crystal  space group  case  method  result  experimental value
Sn2S3  P21/m  (100) surface, ending in S (out of SnS) over Sn, from the bulk band edges  HSE06  surface electron affinity 5.31 eV  Sn2S3 (Pnma): surface electron affinity = 3.56 eV (single crystal, 300 K, XPS and IPES)
Br$_5$FeI  C2/c, #15  -  r2SCAN+U+rVV10  net moment 0.00 μB per atom  -
YIn$_3$/Ge(111) interface  -  -  r2SCAN  interface energy 0.32 J/m²  -
Li4TaNb3O12  R3  N on O's site, site 9b at 0.01 0.38 0.97  DD-RSH-CAM  transition level above valence band (+3/+2) 2.83 eV; transition level below conduction band (+3/+2) 3.42 eV  -